Computed values

rMS-RPBEl run on monoclinic Fe7Si2O12 [C2/c, #15] finished: cell volume per atom = 10.4 Å^3/atom